Calculated properties

Calculations on Rb2LiPSe4 (space group Fddd) with r²SCAN+rVV10 yield a distance to the next valence band of 0.00 eV.
With PBEsol, we obtain for WMoPt2 (space group Pmm2) a density of states within about 0.2 eV of the Fermi level of 0.714 states/eV per atom, a mean Fermi velocity of 3.712 10⁵ m/s, a shear modulus (Hill average) of 161.2 GPa, a Young's modulus (Hill average) of 413.6 GPa, a Drude plasma energy (mean over directions) of 5.024 eV and a resistivity times mean free path, ρλ (mean over directions) of 9.653 10⁻¹⁶ Ω m².
With r2SCAN, we obtain for La2YAs2 (space group P4/mbm, no. 127) a mean spins with what they induce (La) of 0.15 μB and a mean spins with what they induce (Y) of 0.27 μB.
Calculations on ZrNbW (space group Imma) with r2SCAN yield a net magnetic moment of 0.00 μB per atom.
Calculations on Ho3ReO7 (space group C2221, no. 20) with r2SCAN yield a mean spins with what they induce (Re) of 1.86 μB.
With r²SCAN+rVV10, we obtain for Ag2In2TeS3 (space group C2, no. 5) an energy above hull of 43 meV/atom, a cohesive energy of 3.40 eV/atom, a density of 5.29 g/cm³ and a formation energy with spin-orbit coupling of -0.477 eV/atom.
Calculations on Na2TlSbS4 (space group P-421c, no. 114) with r²SCAN+rVV10 yield a field gradient Vzz (Sb) of 1.10 ×10²¹ V/m², a field gradient's asymmetry (Sb) of 0.00, a quadrupole coupling size (Sb) of 14.4 MHz, a highest NQR line (Sb) of 4.31 MHz, a field gradient Vzz (S) of 18.9 ×10²¹ V/m² and a field gradient's asymmetry (S) of 0.17.
With HSE06, we obtain for ErAgTe2 (space group P-421m, no. 113) (at a pressure of 2 GPa) a net magnetic moment of 0.75 μB per atom.
With r²SCAN and r²SCAN+rVV10, we obtain for As2Se2S (space group C2/m, no. 12) a static dielectric constant of 74.0.
Calculations on La2GaN3 (space group C2/c, no. 15) with r2SCAN yield a highest phonon frequency of 801 cm-1, a highest longitudinal phonon frequency at gamma of 801 cm-1, a mean phonon frequency of 284 cm-1, a Debye temperature of the mean phonon frequency of 544 K, a widest phonon gap of 125 cm-1 and a zero point energy of 52.8 meV/atom.
With HSE06, we obtain for indium-site tin in Cu2InAlS4 (space group I-4, no. 82) a transition level above valence band (+1/0) of 1.35 eV, a transition level below conduction band (+1/0) of 0.71 eV, a transition level above valence band (0/-1) of 1.63 eV and a transition level below conduction band (0/-1) of 0.44 eV.
With r2SCAN, we obtain for NaAuSe2 (space group P21/c, no. 14) an elastic constant (C46) of 3.2 GPa.
Calculations on SrNiPdIn5 (space group Imm2, no. 44) with r2SCAN yield a bulk modulus of 66 GPa.
Calculations on In5Ga3P8 (space group C2/m, no. 12) with r²SCAN+SOC (remark: doubtful) yield a density of states within about 0.4 eV of the Fermi level of 0.420 states/eV per atom.
With r2SCAN, we obtain for Li2SnS2 (space group P-3m1, no. 164) (remark: without LO-TO splitting) a highest zone-center phonon frequency of 348 cm⁻¹.
Calculations on FeNi4(100) (space group C2/m, no. 12) (t_film = 3.6 Å) with PBEsol yield a net magnetic moment of 1.11 μB per atom.